Computed values

hexagonal NiAg3 [P63/mmc, no. 194]
functional: vdW-DF2
volume of the unit cell (Z = 2): 143.2 Å³

monoclinic GdScBr6 [C2, no. 5]
functional: r2SCAN+rVV10
unit cell volume (16 atoms): 522.6 Å³
volume per atom: 32.66 Å³

monoclinic InSb2S4Cl [C2/m, no. 12]
functional: r2SCAN+rVV10
unit cell volume (32 atoms): 778.6 Å³

orthorhombic FeCo2B [Pnma, no. 62]
functional: DFT (r2SCAN)
unit cell volume: 152.0 Å³
number of formula units Z: 4